Calculations on Al₃Cu₇ in C2/m with EAM (force field) yield a cell volume of 244.1 Å³ and a number of atoms in the cell of 20.